Computed values

Within r²SCAN, BaScO5As (C2/c) is found to have an energy above the ground-state hull of 62 meV per atom, a cohesive energy (E_coh) of 5.62 eV atom⁻¹ and a density of 4.75 g/cm3.

Within r²SCAN, the (001) surface of Co2NbZr (P21/m) (top layer Zr, then Co) is found to have a local moment on the cobalt atoms nearest the surface of 1.05 μ_B.

Within MS-B86bl, TlCoCl3 (P63/mmc) (spins up-up-down-down) is found to have a computed E_g of 0.0 eV.

Ir7Ni2Sr3 (R-3m) was studied in r²SCAN, where its Fermi-level density of states g(E_F) in the presence of SOC equals 0.92 per eV per atom.

Within r²SCAN, Fe4Si (I4/m) is found to have a volume of 12 Å³/atom.

W5Si3 (P4/nmm) was studied in r²SCAN, where its volume equals 14 Å³/atom.

Mg_Sc in Ba3ScCO3F7 (Cmcm) was studied in r2SCAN with HSE06 band edges, where its number of unpaired electrons (q = 0) equals 1 and its number of unpaired electrons (q = -1) equals 0.00.

Within r²SCAN, Ho3Cu2Ga4 (P3m1) is found to have a formation energy from the elements of -0.6 eV atom⁻¹.

Sr3Se2Te (P-3m1) was studied in TM, where its formation energy from the elements equals -2.0 eV atom⁻¹.

Within PET-OMat-S (machine-learned potential), NpSbSe (P4/nmm) is found to have a lowest ω_opt(Γ) (< 0 if imaginary) of 57.98 cm-1.

Ga5PtSc6 (Cmmm) was studied in r²SCAN, where its number of electrons in occupied 3d states per Sc atom equals 1.9, its occupied Sc 3d band center relative to the Fermi level equals -2.30 eV, its number of electrons in occupied 5d states per Pt atom equals 8.9, its occupied Pt 5d band center relative to the Fermi level equals -3.91 eV, its number of electrons in occupied 4s states per Ga atom equals 1.2 and its occupied Ga 4s band center relative to the Fermi level equals -6.87 eV.

Within PET-MAD-S 1.6 (machine-learned potential), stannite CdCu2SiTe4 (I-42m) (-2% uniaxial strain along [100]) is found to have a lowest ω_opt(Γ) (< 0 if imaginary) of 45.45 cm-1.

Within r²SCAN, SrHfO3 (Cmcm) is found to have an ε_s of 23. In experiments on SrHfO3 (Pnma), the static permittivity is 28 (single crystal).

Within r²SCAN, AuAgLa (P-6m2) is found to have a La 5d PDOS at E_F (states/eV/La atom) of 1.26, a La 4f PDOS at E_F (states/eV/La atom) of 0.16, an Ag 4d PDOS at E_F (states/eV/Ag atom) of 0.037 and an Au 5d PDOS at E_F (states/eV/Au atom) of 0.058.

CsSeO4 (P-1) was studied in HSE (remark: without LO-TO splitting), where its maximum zone-center phonon frequency (no LO-TO splitting) equals 984 cm-1.

Within r²SCAN, Pt3Sb (Cmmm) is found to have a Pt 5d PDOS at E_F (states/eV/Pt atom) of 0.60, a Sb 5s PDOS at E_F (states/eV/Sb atom) of 0.060 and a Sb 5p PDOS at E_F (states/eV/Sb atom) of 0.38.